Meep, on r2SCAN predicts that Cu₃BiO₆ in Cmmm has a wire-grid extinction ratio at 248 nm of 12.9 dB and a wire-grid transmittance at 248 nm of 47 %.
Meep, on r2SCAN with the gap of HSE06 gives OsLa₆O₁₂ in R3̄ a wire-grid extinction ratio at 248 nm of 5.9 dB and a wire-grid transmittance at 248 nm of 71 %.